Q: What does r2SCAN give for monoclinic Fe2Pt6Rh (C2/m)?
A: The Fe 3d PDOS per atom integrated over occupied states is 6.4, the centre of gravity of the occupied Fe 3d states with respect to the Fermi energy is -3.71 eV, the Rh 4d PDOS per atom integrated over occupied states is 8.2, the centre of gravity of the occupied Rh 4d states with respect to the Fermi energy is -2.40 eV, the Pt 5d PDOS per atom integrated over occupied states is 9.0 and the centre of gravity of the occupied Pt 5d states with respect to the Fermi energy is -3.52 eV.